{"compound": "tetragonal Mg3Hg3Zn2O8", "space_group": "P4mm", "system": "constrained to the Mg3Cd3Zn2O8 lattice", "method": "r2SCAN meta-GGA", "average nearest-neighbor distance ⟨d_NN⟩ [angstrom]": 2.054, "average nearest-neighbor distance at the 6-coordinate Hg site [angstrom]": 2.324}
{"compound": "monoclinic La3Fe2Ge4", "space_group": "C2/m", "system": "[100], [010] shear strain component = +2.4%", "method": "DFT (PBEsol)", "average nearest-neighbor distance ⟨d_NN⟩ [angstrom]": 2.582, "minimum distance from Ge to its nearest neighbors [angstrom]": 2.334, "distance from Ge to its farthest first-shell neighbor [angstrom]": 2.370}
{"compound": "orthorhombic perovskite lanthanum indate", "system": "biaxially strained by +2.4% in the (001) plane, cell otherwise fixed", "method": "r2SCAN meta-GGA", "average nearest-neighbor distance ⟨d_NN⟩ [angstrom]": 2.238, "minimum distance from La to its nearest neighbors [angstrom]": 2.396, "distance from La to its farthest first-shell neighbor [angstrom]": 3.046}
{"compound": "monoclinic Sr2NbN3", "space_group": "C2/c", "system": "(001) face, t_film = 6.2 Å", "method": "HSE06 hybrid DFT", "average nearest-neighbor distance ⟨d_NN⟩ [angstrom]": 2.093, "vertical distance between the film's topmost and bottommost nuclei [angstrom]": 4.927, "shortest nearest-neighbor distance [angstrom]": 1.839}
{"compound": "Zr2Ti2Se3S5", "space_group": "Cm", "method": "r²SCAN+D3(BJ)", "remark": "doubtful: the cells may differ in a second way, such as a distortion that only some of them made, so their differences needn't come from the stated change", "average nearest-neighbor distance ⟨d_NN⟩ [angstrom]": 2.463}
{"compound": "tetragonal TiNiGe2", "space_group": "P4/nmm", "system": "(100) face, t_film = 11.0 Å", "method": "r2SCAN meta-GGA", "average nearest-neighbor distance ⟨d_NN⟩ [angstrom]": 2.460, "vertical distance between the film's topmost and bottommost nuclei [angstrom]": 9.607, "shortest nearest-neighbor distance [angstrom]": 2.256}
{"compound": "trigonal Au2CrO2", "space_group": "P-3m1", "system": "biaxially strained by +1% in the (0001) plane, cell otherwise fixed", "method": "r2SCAN meta-GGA", "average nearest-neighbor distance ⟨d_NN⟩ [angstrom]": 2.092, "minimum distance from O to its nearest neighbors [angstrom]": 1.970, "distance from O to its farthest first-shell neighbor [angstrom]": 1.970}
{"compound": "monoclinic ScBi3S6", "space_group": "P21/m", "system": "(001) face, t_film = 11.0 Å", "method": "DFT (PBEsol)", "average nearest-neighbor distance ⟨d_NN⟩ [angstrom]": 2.600, "vertical distance between the film's topmost and bottommost nuclei [angstrom]": 9.258, "shortest nearest-neighbor distance [angstrom]": 2.544}
{"compound": "trigonal RhSeBr", "space_group": "P3m1", "system": "constrained to the RhTeBr lattice", "method": "r²SCAN+rVV10", "average nearest-neighbor distance ⟨d_NN⟩ [angstrom]": 2.531, "average nearest-neighbor distance at the 3-coordinate Se site [angstrom]": 2.483}
{"compound": "cubic Mn3Co", "space_group": "Fm-3m", "system": "(110) face, t_film = 6.0 Å", "method": "r2SCAN meta-GGA", "average nearest-neighbor distance ⟨d_NN⟩ [angstrom]": 2.522, "vertical distance between the film's topmost and bottommost nuclei [angstrom]": 4.918, "shortest nearest-neighbor distance [angstrom]": 2.505}
{"compound": "tetragonal CuScCl4", "space_group": "I-4", "system": "constrained to the CuInCl4 lattice", "method": "r2SCAN meta-GGA", "average nearest-neighbor distance ⟨d_NN⟩ [angstrom]": 2.317, "average nearest-neighbor distance at the 4-coordinate Sc site [angstrom]": 2.361}
{"compound": "NiAl2", "system": "(100) thin film, thickness ≈ 13 Å, indexed as {111} in the underlying cubic cell, Si substituted for the outermost Al", "method": "DFT (PBEsol)", "average nearest-neighbor distance ⟨d_NN⟩ [angstrom]": 2.475, "z_max − z_min of the atomic positions [angstrom]": 10.74, "nearest-neighbor distance between a substituted site and the rest of the film [angstrom]": 2.595}